DFT results

At the r²SCAN level, a random alloy of Co0.25Sc0.75Pt3 in Pm-3m shows an avg. NN spacing (Co–Pt) of 2.77 Å and an avg. NN spacing (Sc–Pt) of 2.80 Å.
At the r²SCAN level, a chemically disordered alloy of V3Si0.75Ga0.25 in Pm-3n shows an avg. NN spacing (V–Si) of 2.62 Å and an avg. NN spacing (V–Ga) of 2.67 Å.
According to r²SCAN, a chemically disordered alloy of Hf0.25Zr0.75Ge2 in Cmcm has an avg. NN spacing (Zr–Ge) of 2.90 Å and an avg. NN spacing (Hf–Ge) of 2.89 Å.
At the r²SCAN level, a chemically disordered alloy of Ru0.031Sr0.969O in Fm-3m shows an avg. NN spacing (Sr–O) of 2.57 Å and an avg. NN spacing (Ru–O) of 2.39 Å.